We ran PBEsol+DMFT on Co5NiSn6 (Cmmm) and found that its γ is 49.72 mJ/(mol K²).
When Al2Fe3Ti (P4/mmm) (-3.6% biaxial (001) strain at constant perpendicular cell length) is calculated with PBEsol+DMFT, the γ is 26.160 mJ/(mol K²).
We ran PBEsol+DMFT on D022 Al3Ti and found that its γ is 4.500 mJ/(mol K²).
When Co5Ru (P-62m) is calculated with PBEsol+DMFT, the γ is 45.258 mJ/(mol K²).
When BCoFe2Mg (P4/mmm) is calculated with PBEsol+DMFT, the γ is 116.60 mJ/(mol K²).
We ran PBEsol+DMFT on Ge2NbSc2Ti (P-4m2) and found that its γ is 14.592 mJ/(mol K²).
We ran PBEsol+DMFT on BaFe2PAs (I4mm) (+0.75% uniaxial strain along [100]) and found that its γ is 9.705 mJ/(mol K²).
When Al4Cu5Ni (P3m1) is calculated with PBEsol+DMFT, the γ is 14.18 mJ/(mol K²).
When Cu2Rh7Sr3 (R-3m) (P = 10 GPa) is calculated with PBEsol+DMFT, the γ is 32.26 mJ/(mol K²).
When the (001) surface of RhIn4 (P4/mmm) (12.0 Å film) is calculated with PBEsol+DMFT, the γ is 4.400 mJ/(mol K²).
When Mo2NiRuSi2 (F-43m) is calculated with PBEsol+DMFT, the γ is 23.814 mJ/(mol K²).
When LiScRhPt (F-43m) is calculated with PBEsol+DMFT, the γ is 3.096 mJ/(mol K²).
When ReSeTe3Ti (P3m1) (with the lattice vectors of TiZrSeTe3) is calculated with PBEsol+DMFT, the γ is 7.074 mJ/(mol K²).
We ran PBEsol+DMFT on CoGdGe3 (Fmm2) and found that its γ is 4.100 mJ/(mol K²).
We ran PBEsol+DMFT on TaVGe (Fmmm) and found that its γ is 8.139 mJ/(mol K²).
We ran PBEsol+DMFT on Au2NiSn4 (C2/m) and found that its γ is 7.357 mJ/(mol K²).